Computed values

We ran PET-OMAD-S (machine-learned potential) on In$_{3}$Al$_{2}$GaN$_{6}$ (space group No. 157) and found that its volume of the conventional unit cell (Z = 1) is 157.1 Å³.